Computed values

PBEsol predicts that hafnia (HfO2) (#31) (remark: doubtful) has an average electron effective mass of 1.13 mₑ.
r²SCAN+U+rVV10 predicts that Cl6RbSrV (#149) has an average electron effective mass of 13.00 mₑ.
r²SCAN gives rhombohedral LaGaO3 (R-3c) an average electron effective mass of 0.49 mₑ.
r²SCAN+rVV10 predicts that Ag2Te2O5 (Ima2) has an average electron effective mass of 0.67 mₑ.